Computed values

O4Sb2Zn (Pnma, No. 62) by a learned potential, on slabs that it relaxed and DFT didn't → mean surface energy γ of the equilibrium morphology (slabs relaxed by ML force field, not by DFT) 0.43 J/m², percentage area of the dominant form in the equilibrium habit, from slabs optimised with a machine-learned interatomic potential and not DFT 44 %, Wulff shape flatness (MLIP-relaxed slabs, no DFT relaxation) 1.14, equilibrium morphology elongation (slabs optimised with an ML potential, not with DFT) 2.16, equilibrium morphology sphericity (slabs optimised by ML potential, not by DFT) 0.84
CdSnSSe (Pmm2), at 2 GPa by r2SCAN+rVV10 → volume 23 A^3/atom